Computed values

Crystal; Space group; Functional; Remark; Result
In2SeS; P3m1; PBE+D3(BJ); -; "cell volume 219.8 Å³; number of formula units Z 2"
PtNiSi2; Pmc21; PET-OMAD-S (machine-learned potential); -; volume of the conventional unit cell (8 atoms) 106.6 Å³
YCuSe2; Pnma; r2SCAN; -; unit cell volume (16 atoms) 375.5 Å³
orthorhombic KSb₃O₄Cl₂; Amm2; r2SCAN+rVV10; -; "unit cell volume (20 atoms) 358.8 Å³; volume per atom 17.94 Å³"
beta-Ti; -; GFN1-xTB (tight binding); -; volume of the conventional unit cell (2 atoms) 35.59 Å³
rhombohedral In₂PBr; R3m; PBE+D3(BJ); -; unit cell volume (hexagonal axes, Z = 3) 385.9 Å³
tetragonal Si; P4₃2₁2; PET-MAD-S 1.6 (machine-learned potential); -; "unit cell volume 220.3 Å³; number of atoms in the cell 12"
rhombohedral Ga₃InAs₄; R3m; MACE-MPA-0 (machine-learned potential); -; unit cell volume (hexagonal axes, 24 atoms) 604.4 Å³
tetragonal CaCu₂GeSe₄; I4̄2m; PBEsol; -; volume of the unit cell (16 atoms) 375.2 Å³
rhombohedral Ga₂InScO₆; R3; PBEsol; -; "cell volume (hexagonal axes) 331.8 Å³; number of formula units Z 3; volume per atom 11.06 Å³"
orthorhombic WCs₂O₄; Pnma; r2SCAN+rVV10; -; "volume of the unit cell (28 atoms) 634.2 Å³; volume per atom 22.65 Å³"
SrZrSi; P4/nmm; r2SCAN; -; "unit cell volume (6 atoms) 179.9 Å³; volume per atom 29.98 Å³"
trigonal Sn₂ZrSiO₈; P3m1; rigid-ion Morse (force field); -; conventional cell volume (Z = 1) 318.1 Å³
tetragonal Au₃Mo₂Mg; P4/mmm; r2SCAN+SOC; -; cell volume (Z = 1) 97.84 Å³
tetragonal MgRb₂Br₄; I4/mmm; r2SCAN+rVV10; -; cell volume V (Z = 2) 467.5 Å³
tetragonal TcBi₁₄LaO₈Se₁₆; P4mm; r2SCAN+rVV10; -; cell volume V (Z = 1) 957.6 Å³
1T-PtSe2; P-3m1; LDA; -; volume of the unit cell (3 atoms) 58.51 Å³
cubic Zn₃PbTe₄; P4̄3m; rev-vdW-DF2; -; "volume of the conventional unit cell 272.7 Å³; number of atoms in the cell 8"
monoclinic MnCu₂Cl₆; P2₁/c; r2SCAN+U; -; "unit cell volume 386.1 Å³; number of atoms in the cell 18; volume per atom 21.45 Å³"
cubic Al₂IrLi; Fm3̄m; PBEsol; -; "unit cell volume (Z = 4) 216.7 Å³; volume per atom 13.54 Å³"
tetragonal AlZn₂CuTe₄; I4̄2m; r2SCAN; -; "cell volume 447.6 Å³; number of atoms in the cell 16"
orthorhombic PdPt; Pmmn; rMS-RPBEl; -; unit cell volume (Z = 2) 59.30 Å³
cubic VCsN₂; Fd3̄m; PBEsol; -; "unit cell volume 567.8 Å³; number of atoms in the cell 32"
rhombohedral Pt₄GeS₅; R3̄m; r2SCAN; -; "unit cell volume (hexagonal axes) 486.0 Å³; number of atoms in the cell 30; volume per atom 16.20 Å³"
cubic BiRbNa₂I₆; Fm3̄m; PBEsol; -; "unit cell volume 2080 Å³; number of atoms in the cell 40; volume per atom 52.00 Å³"
rhombohedral CaPtO₂; R3̄m; PBEsol; -; cell volume V (hexagonal axes, 12 atoms) 178.4 Å³
monoclinic Cd₂P₂O₇; C2/m; HSE06; -; "unit cell volume 276.7 Å³; number of formula units Z 2"
L12 Al₃Zr; -; r2SCAN; -; unit cell volume (Z = 1) 68.20 Å³
BaCuNiAs2; I-4m2; PBEsol; -; "unit cell volume 200.6 Å³; number of formula units Z 2; volume per atom 20.06 Å³"
monoclinic Mo₄SSe₇; Pm; rev-vdW-DF2; -; "unit cell volume 248.9 Å³; number of formula units Z 1"
monoclinic SnSi₆C; Pm; HISS; doubtful: the cell isn't fully relaxed; cell volume (8 atoms) 146.1 Å³
monoclinic wolframite-type WCuO₄; -; r2SCAN; not the ground state; "volume of the unit cell 130.3 Å³; number of formula units Z 2; volume per atom 10.86 Å³"